First-principles data

r2SCAN run on La6InBi (space group P4/mmm) finished: unscreened plasma energy of free electrons = 3.45 eV, least unscreened plasma energy over polarisations = 3.29 eV, lowest plasmon = 9.79 eV, plasmonic quality −ε1/ε2 at 633 nm = 0.63, sunlight absorbed by an opaque piece = 35 %, daylight through a 10 nm film = 28 %
r2SCAN run on Cu4ZnIn (space group F-43m) finished: unscreened plasma energy of free electrons = 7.76 eV, lowest plasmon = 12.00 eV, plasmonic quality −ε1/ε2 at 633 nm = 0.83, sunlight absorbed by an opaque piece = 25 %, daylight through a 10 nm film = 24 %, mean interband ε2 from 800 to 2500 nm = 19